Simulation summary

When Au diffusing interstitially in 4H-SiC (charge state +1) is calculated with RPA+ on HSE06's orbitals (remark: r2SCAN's value in the smaller cell, where this and the later corrections are taken, differs from the larger cell's by 0.27 eV; this method missed its lab check), the migration barrier (within the (0 0 1) plane) is 0.80 eV.
We ran DFT-HSE06 on vacancy-mediated Zr diffusion on the In sublattice in InP (charge state -2) and found that its migration barrier (in all three dimensions) is 1.69 eV and its top of the highest hop in which the guest moves is 0.87 eV.
When Fe migration by the interstitial mechanism in Si (diamond-cubic, charge 0, unpaired electrons: 2) is calculated with DFT-HSE06, the migration barrier (in all three dimensions) is 0.73 eV.
When Zr migration by the interstitial mechanism in HfO2 (polar orthorhombic, charge +2, unpaired electrons: 2) is calculated with DFT-HSE06 (remark: The search reached its limit of time before it had tried every likely hop, so a lower path is likelier than usual; r2SCAN's barrier changed by +0.51 eV from the smaller supercell to the larger, so it may not be converged in the cell's size; If the spin changes on the way, to 0 unpaired electrons, the barrier in r2SCAN could be as low as 2.00 eV; If the spin changes on the way, to 0 unpaired electrons, the barrier in HSE06 could be as low as 2.05 eV; r2SCAN's value in the smaller cell, where this and the later corrections are taken, differs from the larger cell's by 0.40 eV; this method missed its lab check), the migration barrier (within the (0 1 0) plane) is 2.84 eV.
We ran CCSD(T) embedded in RPA+ on H migration by the interstitial mechanism in HfZrO4 (ordered ferroelectric, charge +1) (remark: this method missed its lab check) and found that its migration barrier (within the (0 1 0) plane) is 0.89 eV.
When Sc diffusing interstitially in orthorhombic Sc2Te3 in Fddd (ion charge: 3, path: the easiest) is calculated with HSE06 on a learned potential's paths, the migration barrier is 1.91 eV.
When vacancy-mediated Be diffusion on the Al sublattice in corundum Al2O3 in R-3c (charge state -4) is calculated with DFT-HSE06 (remark: The guest and the vacancy have formal charges of one sign, so they may repel, and be kept together only by the definition), the migration barrier (within the (0 0 1) plane) is 2.08 eV and the top of the highest hop in which the guest moves is 1.02 eV.
When As diffusing interstitially in tetragonal Si2BAs in I-42d (path: the easiest) is calculated with HSE06 on a learned potential's paths, the migration barrier is 0.74 eV.
When vacancy-mediated O self-diffusion in MgO (charge state +2) is calculated with DFT-HSE06 (remark: not checked against measurements), the migration barrier (one hop, over the shortest distance, 2.97 Å) is 2.14 eV.
When Na diffusing interstitially in bulk 2H-WSe2 in P6_3/mmc (charge state +1) is calculated with DFT-HSE06 (remark: r2SCAN's barrier changed by -0.11 eV from the smaller supercell to the larger, so it may not be converged in the cell's size), the migration barrier (within the (0 0 1) plane) is 1.10 eV.
We ran DFT-r2SCAN on vacancy-mediated W diffusion on the Ti sublattice in rutile TiO2 in P4_2/mnm (charge state -2) and found that its migration barrier (along [0 0 1]) is 2.36 eV, its top of the highest hop in which the guest moves is 2.16 eV and its upper bound on the migration barrier (in all three dimensions) is 3.34 eV.
We ran DFT-r2SCAN on W diffusing interstitially in AlAs (charge state 0) (remark: At the highest saddle the closed shell isn't the lowest electronic state; If the spin changes on the way, to 2 unpaired electrons, the barrier in r2SCAN could be as low as 2.65 eV) and found that its migration barrier (in all three dimensions) is 2.93 eV.
When Cl diffusing interstitially in CdTe (charge state +1) is calculated with DFT-HSE06, the migration barrier (in all three dimensions) is 0.66 eV.
When vacancy-mediated Sn diffusion on the Sc sublattice in bixbyite Sc2O3 (charge state -2) is calculated with RPA+ on HSE06's orbitals (remark: r2SCAN's value in the smaller cell, where this and the later corrections are taken, differs from the larger cell's by 0.20 eV; this method missed its lab check), the migration barrier (in all three dimensions) is 2.92 eV.
When H migration by the interstitial mechanism in AlN (wurtzite, charge +1) is calculated with CCSD(T) embedded in RPA+ (remark: this method missed its lab check), the migration barrier (within the (0 0 1) plane) is 0.90 eV.
We ran DFT-r2SCAN on vacancy-mediated Mo diffusion on the Ta sublattice in WC-type TaN in P-6m2 and found that its migration barrier (within the (0 0 1) plane) is 3.80 eV, its top of the highest hop in which the guest moves is 3.80 eV and its upper bound on the migration barrier (in all three dimensions) is 3.91 eV.
We ran DFT-r2SCAN on Ni migration by the interstitial mechanism in Cu2O (cuprite, charge 0) (remark: At the highest saddle the closed shell isn't the lowest electronic state; this method missed its lab check) and found that its migration barrier (in all three dimensions) is 0.54 eV.
We ran RPA+ on r²SCAN's orbitals on vacancy-mediated Cl diffusion on the O sublattice in monoclinic ZrO2 (charge state +1) (remark: At the highest saddle the closed shell isn't the lowest electronic state; this method missed its lab check) and found that its migration barrier (within the (1 0 0) plane) is 2.57 eV.